We ran PBEsol on Mg₂ScWS₃O₃ (space group No. 1) and found that its unit-cell volume (Z = 1) is 155.7 Å³.
When Ga4AlN4As (space group Imm2) is calculated with rMS-RPBEl, the volume of the unit cell is 265.1 Å³ and the number of atoms in the cell is 20.